{"compound": "Fr2CrS2", "space_group": "Ibam, orthorhombic", "method": "r²SCAN+rVV10", "volume of the unit cell [Å³]": 667.2, "number of formula units Z": 4}
{"compound": "BaSr2Pb3S6", "space_group": "C2/m, monoclinic", "method": "r²SCAN+SOC", "volume of the unit cell [Å³]": 675.3, "number of atoms in the cell": 24, "volume per atom [Å³]": 28.14}
{"compound": "Mo3S4SeTe", "space_group": "Cm, monoclinic", "method": "LDA", "volume of the unit cell (18 atoms) [Å³]": 338.7}
{"compound": "B2 YMg", "method": "r²SCAN0", "volume of the unit cell [Å³]": 55.88, "number of atoms in the cell": 2}
{"compound": "CoCu", "space_group": "P-6m2", "method": "PBEsol", "volume of the unit cell [Å³]": 21.77, "number of atoms in the cell": 2}
{"compound": "K3NaN4Br2", "space_group": "Cm, monoclinic", "method": "HSEsol", "volume of the unit cell [Å³]": 463.2, "number of atoms in the cell": 20}
{"compound": "CuBC4N4", "space_group": "P-43m", "method": "SCAN+rVV10", "volume of the unit cell [Å³]": 153.8, "number of atoms in the cell": 10}
{"compound": "La2YLuO6", "space_group": "P3m1", "method": "MACE-MPA-0 (machine-learned potential)", "volume of the unit cell [Å³]": 149.8, "number of atoms in the cell": 10}
{"compound": "Ti2Mo3", "space_group": "R-3m, rhombohedral", "method": "r2SCAN", "volume of the unit cell (hexagonal axes) [Å³]": 236.1, "number of atoms in the cell": 15}
{"compound": "CuIrO3", "space_group": "Fd-3m, cubic", "method": "r2SCAN", "volume of the unit cell (Z = 16) [Å³]": 907.2, "volume per atom [Å³]": 11.34}
{"compound": "LuZn4", "space_group": "I4/mmm", "method": "r²SCAN+rVV10", "volume of the unit cell (10 atoms) [Å³]": 162.8, "volume per atom [Å³]": 16.28}
{"compound": "Y3NiZn3Ge2", "space_group": "P-62m, hexagonal", "method": "r2SCAN", "volume of the unit cell [Å³]": 170.1, "number of formula units Z": 1}
{"compound": "WCrO6", "space_group": "Amm2", "method": "MACE-MPA-0 (machine-learned potential)", "volume of the unit cell (16 atoms) [Å³]": 220.6, "volume per atom [Å³]": 13.78}
{"compound": "ordered PdIn0.5Al0.5", "space_group": "P4/mmm, tetragonal", "method": "r2SCAN", "volume of the unit cell [Å³]": 63.32, "number of atoms in the cell": 4}
{"compound": "CdSnAsBi", "space_group": "I2_12_12_1, orthorhombic", "method": "PET-MAD-S 1.6 (machine-learned potential)", "volume of the unit cell (Z = 4) [Å³]": 524.8}
{"compound": "Ni2RhZn3", "space_group": "Cmmm, orthorhombic", "method": "r2SCAN", "volume of the unit cell (24 atoms) [Å³]": 291.8}
{"compound": "ThSnI6", "space_group": "P-31c, trigonal", "method": "r²SCAN+rVV10", "volume of the unit cell [Å³]": 717.3, "number of atoms in the cell": 16, "volume per atom [Å³]": 44.83}
{"compound": "rhombohedral Sb2Se3", "space_group": "R-3m, rhombohedral", "method": "PBE+D3(BJ)", "volume of the unit cell (hexagonal axes, 15 atoms) [Å³]": 392.0}
{"compound": "ZrTaFe", "space_group": "Amm2, orthorhombic", "method": "r2SCAN", "volume of the unit cell (24 atoms) [Å³]": 419.3}
{"compound": "Sc5Si4", "space_group": "C2/m, monoclinic", "method": "HSE06", "volume of the unit cell [Å³]": 336.7, "number of formula units Z": 2}
{"compound": "Na2Pa2HfSe6", "space_group": "C2/m, monoclinic", "method": "r²SCAN+rVV10", "volume of the unit cell (Z = 2) [Å³]": 578.2}
{"compound": "NiInSb", "space_group": "F-43m, cubic", "method": "r²SCAN+rVV10", "volume of the unit cell [Å³]": 237.4, "number of formula units Z": 4}
{"compound": "GaSn9", "space_group": "I-4", "method": "r2SCAN", "volume of the unit cell [Å³]": 681.4, "number of formula units Z": 2}
{"compound": "Ti4FeCu3", "space_group": "P4/mmm", "method": "PBEsol", "volume of the unit cell [Å³]": 108.8, "number of atoms in the cell": 8}